At the r²SCAN+rVV10 level, Rb4GeSiTe6 [P1] shows a cell volume V of 483.8 Å³ and a number of atoms in the cell of 12.
According to r2SCAN, Co3NiSn2 [No. 11] has a unit cell volume (Z = 8) of 691.7 Å³.
At the LAK level, ZrAuGa [No. 194] shows a cell volume (6 atoms) of 113.7 Å³.
According to r2SCAN, Gd3GaN [No. 221] has a conventional cell volume (Z = 1) of 110.8 Å³.
At the r2SCAN level, Sc24CrSe23S24 [P1] shows a unit cell volume of 1529 Å³ and a number of formula units Z of 1.
According to MACE-MPA-0 (machine-learned potential), LuGaSb [No. 74] (remark: doubtful: it relaxed to a cell whose proportions differ from the given one's by over 8%) has a volume of the unit cell of 307.7 Å³, a number of atoms in the cell of 12 and a volume per atom of 25.64 Å³.
At the MACE-MPA-0+D3(BJ) (machine-learned potential) level, YGaB2O6 [R-3] shows a conventional cell volume (hexagonal axes) of 308.3 Å³ and a number of atoms in the cell of 30.
According to LDA, Zr2SiN4 [No. 6] has a cell volume (Z = 2) of 199.3 Å³ and a volume per atom of 14.24 Å³.